DFT results

formula & symmetry & functional & result \\
\hline
1T-niobium(IV) selenide & - & PBE+D3(BJ) & unit-cell volume 61.96 Å³; number of atoms in the cell 3 \\
NbWRuNi & P-1 & HSE06 & unit cell volume (Z = 1) 56.71 Å³; volume per atom 14.18 Å³ \\
Tl2LaSbS4 & C2 & r2SCAN+rVV10 & unit cell volume 440.2 Å³; number of formula units Z 2 \\
ZrAu & Pm-3m & GGA-PBEsol & unit cell volume (Z = 1) 38.76 Å³; volume per atom 19.38 Å³ \\
Bi2O2(TeO3) & Aem2 & HSE06+D3 & unit cell volume (Z = 8) 1023 Å³ \\
Ge2N2S & Cmc21 & GGA-PBEsol & unit cell volume (Z = 4) 315.5 Å³ \\
CuRuRhNiAl4 & Pmm2 & r²SCAN & conventional cell volume (8 atoms) 102.6 Å³ \\
TiMo4 & Fmmm & PET-OMAD-S (machine-learned potential) & unit cell volume 306.9 Å³; number of formula units Z 4 \\
zinc-blende aluminum monophosphide & - & GGA-PBEsol & cell volume (8 atoms) 164.2 Å³ \\
D022 niobium trialuminide & - & r²SCAN & unit-cell volume (8 atoms) 125.8 Å³ \\
Lu3Au3Sb4 & R3m & r²SCAN & unit cell volume (hexagonal axes, 30 atoms) 768.6 Å³ \\
Ta4Ru5Zn & P4/mmm & PET-OMat-S (machine-learned potential) & volume of the unit cell (Z = 1) 155.7 Å³ \\
Ca2PtO4 & Pbam & MACE-MPA-0 (machine-learned potential) & unit cell volume 180.1 Å³; number of formula units Z 2; volume per atom 12.87 Å³ \\
NbCu3Al2 & P63/mmc & r²SCAN & cell volume V (Z = 2) 164.3 Å³ \\
Ag6AsPO8 & P23 & vdW-DF & unit cell volume (16 atoms) 245.3 Å³ \\
CuAl & Pm & HSE06 & conventional cell volume 109.0 Å³; number of formula units Z 4 \\